Computed values

- Cd2SbI (space group P41212, tetragonal): r²SCAN+rVV10 cell volume 633.4 Å³, number of atoms in the cell 16
- AuCuS (space group Cmcm): PBEsol cell volume (Z = 4) 214.7 Å³, volume per atom 17.89 Å³
- Y2AuAlTe5 (space group P3m1, trigonal): rev-vdW-DF2 cell volume (9 atoms) 267.2 Å³
- MnGeSb2O8 (space group Cmmm, orthorhombic): r2SCAN (remark: not the ground state) cell volume 265.7 Å³, number of atoms in the cell 24
- MgLuNi2P2 (space group P-3m1, trigonal): HSE06 cell volume (6 atoms) 91.00 Å³, volume per atom 15.17 Å³
- TlNiO3 (thallium nickelate) (space group Pnma, orthorhombic): PBEsol (remark: doubtful) cell volume (Z = 4) 209.7 Å³
- Li6TlSbO6 (space group R-3m, rhombohedral): r2SCAN cell volume (hexagonal axes, Z = 3) 428.0 Å³
- Li2InBiTe4 (space group P2/m): HSE06 cell volume 225.3 Å³, number of formula units Z 1, volume per atom 28.17 Å³
- KAgZnS2 (space group Cmme): r²SCAN+rVV10 cell volume 470.8 Å³, number of atoms in the cell 20
- Nb3Al2C2 (space group P63/mmc): r2SCAN cell volume 204.8 Å³, number of formula units Z 2
- RbAgThTe3 (space group Cmcm, orthorhombic): PBE cell volume (24 atoms) 887.0 Å³
- WMoO6 (space group R3): r²SCAN+U cell volume (hexagonal axes) 321.6 Å³, number of atoms in the cell 24